First-principles data

Task: estimate the TASK result for GaAlB3N5 (space group R3m).
Answer: computed Eg (direct) 4.574 eV

Task: estimate the MACE-MPA-0 (machine-learned potential) result for Cr7Sn (space group Pm-3).
Answer: average volume per atom 12.6 A^3/atom